compound & space group & observed & method & remark & result \\
\hline
LaAu9In2 & R-3m & - & r2SCAN & - & In quadrupolar coupling magnitude 33.0 MHz; highest nuclear quadrupole resonance frequency of indium 5.49 MHz \\
Sb$_{2}$Se$_{3}$ & No. 14 & Sb2Se3 (Pnma): cohesive energy 2.82 eV per atom (heats of formation), density 5.81 g/cm³ (300 K); Sb2Se3 (orthorhombic, Pnma): formation enthalpy -127.6 kJ/mol (298 K) & r2SCAN+rVV10 & - & E above hull 25 meV atom⁻¹; cohesive energy 3.00 eV atom⁻¹; mass density 5.57 g/cm^3; formation energy per atom including spin-orbit coupling -0.257 eV atom⁻¹ \\
TmTl(100)/Ba$_{2}$PbO$_{4}$(001) interface & - & - & r2SCAN+rVV10 & this method failed a lab check: work of separation & work of separation W$_{sep}$ 3.58 J m-2 \\
CoZn$_{3}$ & No. 194 & - & r2SCAN & - & cell volume per atom 12.8 Å³ per atom \\